Computed values

## Ti5Ga2As in Amm2
r2SCAN results
plasma frequency: 1.98 eV
rms Fermi velocity: 1.97 ×10⁵ m/s
resistivity times mean free path: 27.8 ×10⁻¹⁶ Ω m²
lowest plasma frequency: 1.31 eV
highest plasma frequency: 2.67 eV
resistivity times mean free path along best axis: 18.1 ×10⁻¹⁶ Ω m²

## ordered Ta0.5Nb0.5Au2 in Cmmm
r2SCAN results
plasma frequency: 6.74 eV
rms Fermi velocity: 7.19 ×10⁵ m/s
resistivity times mean free path: 8.41 ×10⁻¹⁶ Ω m²
lowest plasma frequency: 5.59 eV
highest plasma frequency: 7.29 eV
resistivity times mean free path along best axis: 7.24 ×10⁻¹⁶ Ω m²

## GdCmS3 in Pnma
r2SCAN results
volume: 22.6 Å³/atom

## Mg2FeO4 in I41/amd, neutral Fe vacancy (V_Fe), 28-site supercell, all Δμ = 0 relative to the elemental phases
PBEsol results
formation energy: 7.56 eV

## Cd6InSb4I3 in R3
r2SCAN results
density: 5.25 g/cm³
energy above competing phases: 12 meV/atom
cohesive energy: 1.95 eV/atom

## ordered CsLi2As0.5Sb0.5 in Pmm2
r2SCAN results
lowest optical phonon at the zone centre (negative if imaginary): 29.08 cm⁻¹

## SmPtP in P-6m2
r2SCAN results
states at Fermi level with spin-orbit coupling: 0.43 per eV per atom

## Cd3Ir2Ag in P4/mmm
LDA results
volume: 16.3 Å³/atom

## NaCdSb in Pnma
r²SCAN+rVV10 and r²SCAN results
electron Frohlich coupling: 0.353
electron polaron binding: 6.6 meV
hole Frohlich coupling: 0.453
hole polaron binding: 8.7 meV
mean longitudinal polar phonon: 19 meV

## AgTeF6 in Fm-3m, +2.4% biaxial strain parallel to (111)
HSE06 results
lowest optical phonon at the zone centre (negative if imaginary): 36.52 cm⁻¹

## Cs2TaSBr5 in I4mm
r²SCAN+rVV10 results
energy above hull: 0.0 meV/atom
cohesive energy: 3.84 eV/atom
density: 4.88 g/cm³
formation energy with spin-orbit coupling: -1.572 eV/atom

## Lu3Au3Sb4 in I-43d
r²SCAN+rVV10 results
bulk modulus: 95 GPa